First-principles data

crystal; symmetry; method; unit cell volume (10 atoms) [Å³]; volume per atom [Å³]
Ba2Pd4AuSb3; #115; DFT-HSE06; 238.5; 23.85